## InP<sub>4</sub>Y<sub>3</sub> (Pm-3m)
DFT-r2SCAN results
cell volume (8 atoms): 181.8 Å³

## bismuth triselenide (P2<sub>1</sub>/m)
DFT-PBEsol results
cell volume: 302.8 Å³
number of atoms in the cell: 10

## F<sub>2</sub>La<sub>2</sub>P (P-3m1)
DFT-r2SCAN results
cell volume: 104.5 Å³
number of formula units Z: 1
volume per atom: 20.89 Å³

## tetragonal perovskite lead titanium oxide
DFT-PBEsol results
cell volume (Z = 1): 62.84 Å³

## Cl<sub>6</sub>Rb<sub>2</sub>Th (P2<sub>1</sub>/c)
r²SCAN+rVV10 results
cell volume (Z = 2): 599.8 Å³

## AlO<sub>3</sub>Sb (R3m)
DFT-HSE06 results
cell volume (hexagonal axes, Z = 3): 170.3 Å³

## CuGe<sub>4</sub>P<sub>2</sub>PdS<sub>2</sub>Zr<sub>4</sub> (P-4m2)
DFT-r2SCAN results
cell volume: 236.0 Å³
number of formula units Z: 1

## AlCdSbSe (R3m)
optB86b-vdW results
cell volume (hexagonal axes): 351.2 Å³
number of formula units Z: 3

## K<sub>3</sub>LiNa<sub>2</sub>O<sub>6</sub>Po (Cc)
DFT-r2SCAN results
cell volume (52 atoms): 782.6 Å³

## wurtzite InN (P63mc)
DFT-PBE results
cell volume: 63.94 Å³
number of atoms in the cell: 4
volume per atom: 15.99 Å³

## AgLaMgSe<sub>3</sub> (Pnma)
r²SCAN+rVV10 results
cell volume: 556.3 Å³
number of formula units Z: 4

## LuFeC2 (P4/nmm)
PET-OMat-S (machine-learned potential) results
cell volume (Z = 2): 87.08 Å³

## ScTaCN (P4/mmm)
DFT-r2SCAN results
cell volume: 44.44 Å³
number of atoms in the cell: 4

## Au<sub>9</sub>Nb<sub>2</sub>V (P-3m1)
DFT-r2SCAN results
cell volume: 213.3 Å³
number of atoms in the cell: 12

## Mn<sub>2</sub>P<sub>2</sub>Zr (I4/mmm)
DFT-r2SCAN results
cell volume (Z = 2): 130.8 Å³

## ZrV2B6 (P6/mmm)
DFT-r2SCAN results
cell volume (Z = 1): 78.93 Å³

## TaNiGe (P4/nmm)
SevenNet-0 (machine-learned potential) results
cell volume: 86.99 Å³
number of formula units Z: 2

## K2ScBO4 (I-4)
optPBE-vdW results
cell volume: 230.1 Å³
number of atoms in the cell: 16

## O<sub>2</sub>RbSc (R-3m)
DFT-r2SCAN results
cell volume (hexagonal axes): 177.1 Å³
number of atoms in the cell: 12

## α-caesium lead iodide (Pm-3m)
DFT-r2SCAN results
cell volume: 254.5 Å³
number of atoms in the cell: 5
volume per atom: 50.91 Å³

## Ni<sub>6</sub>TaV (Cmmm)
DFT (LDA) results
cell volume (16 atoms): 175.1 Å³

## calcium titanium trioxide (Amm2)
DFT-r2SCAN results
cell volume: 116.0 Å³
number of formula units Z: 2

## AgTi<sub>2</sub> (I4/mmm)
PET-OMat (a learned potential that was trained on PBE), at its own relaxed structure and not DFT's results
cell volume: 103.9 Å³
number of atoms in the cell: 6

## AsNi<sub>8</sub>Pr<sub>2</sub> (Amm2)
DFT-PBE results
cell volume: 328.9 Å³
number of formula units Z: 2
volume per atom: 14.95 Å³

## Hg<sub>2</sub>MgSe<sub>5</sub>Zn<sub>2</sub> (Imm2)
PET-OMAD-S (machine-learned potential) results
cell volume (20 atoms): 511.4 Å³

## Na3Ca3AlAs4 (P63mc)
DFT-r2SCAN results
cell volume: 549.6 Å³
number of formula units Z: 2

## MgO<sub>6</sub>Zn<sub>5</sub> (P3m1)
PET-OMat-S+D3(BJ) (machine-learned potential) results
cell volume (12 atoms): 145.1 Å³
volume per atom: 12.10 Å³

## CaF<sub>6</sub>Tc (R-3)
DFT-PBEsol results
cell volume (hexagonal axes): 431.6 Å³
number of formula units Z: 3
volume per atom: 17.98 Å³

## H<sub>6</sub>LiNiSr<sub>2</sub> (Fm-3m)
DFT-r2SCAN results
cell volume (40 atoms): 422.8 Å³
volume per atom: 10.57 Å³

## B<sub>4</sub>LuY<sub>3</sub> (Cm)
DFT-r2SCAN results
cell volume (Z = 2): 288.0 Å³

## Hf2InC MAX phase (P63/mmc)
PET-OMAD-S (machine-learned potential) results
cell volume: 137.7 Å³
number of atoms in the cell: 8

## titanium(IV) oxide-II
GFN1-xTB (tight binding) results
cell volume: 110.0 Å³
number of formula units Z: 4
volume per atom: 9.169 Å³